Computed values

formula, space group, functional, longitudinal speed of sound in a polycrystal [km/s], transverse speed of sound in a polycrystal [km/s], elastic Debye temperature [K]
Cu7Te, Fm-3m, PET-MAD-S 1.6 (machine-learned potential), 4.308, 2.035, 288.1
MoPdNi4, F-43m, EAM (force field), 5.100, 2.623, 375.1
LaYbSe2S, Cmc21, DFT-PBEsol, 3.983, 2.012, 229.9
Ta4W4TiRu, P-1, DFT-r2SCAN, 4.766, 2.381, 313.0